Calculated properties

crystal	symmetry	functional	vibrational entropy at 50 K [J/(mol K)]	vibrational entropy at 100 K [J/(mol K)]	vibrational entropy at 200 K [J/(mol K)]	vibrational entropy at 298 K [J/(mol K)]	vibrational entropy at 600 K [J/(mol K)]	vibrational entropy at 1000 K [J/(mol K)]	lab value
BaCaZnAs2	Cmc21	r2SCAN+rVV10	24.0	72.0	143.5	190.5	276.0	339.0	-
Y₄OsBr₄	C2/c	r2SCAN+rVV10	46.8	137.7	270.9	356.4	510.3	624.6	-
MgCoFe₄O₈	R3m	r2SCAN+U	8	42	143	237	447	617	-
Mg2SiO4	Fd-3m	r2SCAN meta-GGA	0.7	8.4	42.7	81.9	177.1	259.7	standard entropy 82.7 J/(mol K) (ringwoodite, 298 K, calorimetry)
Ga₂SeS₂	I4₁md	r2SCAN+rVV10	22.0	56.0	114.0	157.0	239.0	301.5	-
AgIn(SeO4)2	C2/m	r2SCAN meta-GGA	38	101	205	288	463	607	-
ZnInF₅	C2/c	r2SCAN meta-GGA	17.5	57.4	131.6	188.3	300.3	387.1	-
β-K2SO4-type barium orthosilicate (Ba2SiO4)	-	r2SCAN meta-GGA	20.3	60.9	126.7	175.7	279.3	364.0	standard entropy 176.1 J/(mol K) (298 K)
Ti₆Pd₇Al₁₆	Fm-3m	r2SCAN meta-GGA	55	209	528	771	1247	1610	-
Hg₂CdSeS₂	Cmc2₁	r2SCAN+rVV10	69.6	127.8	211.2	266.4	368.4	444.0	-
Sr₂Hf₃O₈	C2/m	r2SCAN meta-GGA	23	79	191	285	484	642	-
BaGa2SiO6	C2/c	r2SCAN meta-GGA	21	62	142	207	351	470	-